## TlHg2UI6 [R-3, no. 148]
r2SCAN+U results
volume of the conventional unit cell (hexagonal axes, 30 atoms): 1352 Å³

## MgPt4Ni2Pd2 [Imm2, no. 44]
EAM (force field) results
conventional cell volume: 260.4 Å³
number of formula units Z: 2

## Pb8S2Se3Te3 [Pmm2]
GGA-PBE results
unit cell volume: 512.0 Å³
number of atoms in the cell: 16

## CdHg2Se3 [Cmc21, no. 36]
vdW-DF2 results
unit-cell volume: 765.0 Å³
number of formula units Z: 4

## Y3MgZn4 [R-3m, no. 166]
r²SCAN results
cell volume V (hexagonal axes, 24 atoms): 512.6 Å³

## Cd24Be7SnO32 [Cm, no. 8]
HSE results
cell volume V (Z = 2): 1733 Å³

## BaBi2Mo4O16 [C2/c]
r2SCAN+rVV10 results
volume of the unit cell: 1299 Å³
number of formula units Z: 4

## Rh8Pd [I4/mmm, no. 139]
PET-OMat-S (machine-learned potential) results
volume of the conventional unit cell (Z = 2): 255.2 Å³

## ScCu2 [I4/mmm, no. 139]
DFT-LDA results
cell volume: 84.48 Å³
number of atoms in the cell: 6
volume per atom: 14.08 Å³

## MgTiAuLi [F-43m, no. 216]
PET-MAD-S 1.6 (machine-learned potential) results
volume of the unit cell (16 atoms): 264.3 Å³
volume per atom: 16.52 Å³

## Sc2Mn3Rh [P63/mmc, no. 194]
r²SCAN results
unit cell volume: 198.4 Å³
number of formula units Z: 2

## ZrNbTi2Ge2 [I4mm]
r²SCAN results
volume of the conventional unit cell (12 atoms): 206.2 Å³
volume per atom: 17.18 Å³

## CdHg2Zn2Te5 [Imm2, no. 44]
Stillinger-Weber (force field) results
unit cell volume: 630.0 Å³
number of formula units Z: 2

## NaPtAs [P63/mcm, no. 193]
r²SCAN results
unit-cell volume (Z = 6): 389.2 Å³

## Ca4MgTe3S2 [Imm2]
GGA-PBEsol results
unit cell volume (20 atoms): 534.0 Å³

## Li2SrTa2Se7 [I4/mmm, no. 139]
GGA-PBEsol results
cell volume V (Z = 2): 538.2 Å³

## 3R-silver gallium oxide
r2SCAN+rVV10 results
unit cell volume (hexagonal axes): 142.1 Å³
number of formula units Z: 3

## Hf2Bi [C2/m]
r²SCAN results
unit cell volume: 281.8 Å³
number of formula units Z: 4

## RbCO2N4 [P-1, no. 2]
HSE results
volume of the conventional unit cell: 278.7 Å³
number of formula units Z: 2
volume per atom: 17.42 Å³

## shandite-type Ni3In2Se2
GGA-PBEsol results
cell volume (hexagonal axes): 349.0 Å³
number of atoms in the cell: 21

## NaV3O6(SO4)2 [R32]
r²SCAN results
unit cell volume (hexagonal axes): 735.6 Å³
number of atoms in the cell: 60

## LaRhN [P42/mmc, no. 131]
r²SCAN results
cell volume V: 108.0 Å³
number of formula units Z: 2

## Hf5TaC6 [C2/m, no. 12]
GGA-PBEsol results
conventional cell volume: 287.2 Å³
number of formula units Z: 2

## VMnSb2 [P-3m1, no. 164]
r²SCAN results
volume of the conventional unit cell: 84.92 Å³
number of formula units Z: 1